First-principles data

We ran PET-OMat-S (machine-learned potential) on Ir4PdPt3 (space group I4/mmm) (constrained to the Co4PdPt3 lattice) and found that its lowest optical phonon at the zone centre (negative if imaginary) is 105.2 cm⁻¹. We ran rVV10 on PbCdBr2I2 (space group C2/m) (sheared by +1.12% between the [010] and [001] axes) and found that its lowest optical phonon at the zone centre (negative if imaginary) is 29.57 cm⁻¹. When Ru5Ni (space group P4/mmm) (constrained to the Fe5Ni lattice) is calculated with PBEsol, the lowest optical phonon at the zone centre (negative if imaginary) is 123.5 cm⁻¹. When ordered LiAlS0.5Se1.5 (space group C2) is calculated with r2SCAN, the lowest optical phonon at the zone centre (negative if imaginary) is 87.63 cm⁻¹, the mean electronic relative permittivity is 4.436 and the long-wavelength refractive index (mean over directions) is 2.106. We ran HSE06 on SrPd2In (space group P63/mmc) (+0.5% uniaxial strain along [11-20]) and found that its lowest optical phonon at the zone centre (negative if imaginary) is 35.51 cm⁻¹. We ran HSE12s on CoGe2 (cobalt digermanide) (space group Pnnm) (constrained to the IrGe2 lattice) and found that its lowest optical phonon at the zone centre (negative if imaginary) is 15.92 cm⁻¹. When Zr4PdPt (space group P4/mmm) is calculated with PET-OMat-S (machine-learned potential), the lowest optical phonon at the zone centre (negative if imaginary) is 72.95 cm⁻¹. We ran PBEsol on ordered V2Ge0.5Si0.5N (space group P-6m2) and found that its lowest optical phonon at the zone centre (negative if imaginary) is 110.0 cm⁻¹, its resistivity from phonons at 300 K (in the basal plane) is 33.51 μΩ cm, its resistivity from phonons at 300 K (along c) is 55.94 μΩ cm, its electron-phonon coupling constant λ is 0.876 and its electrons' mean free path at 300 K is 2.273 nm.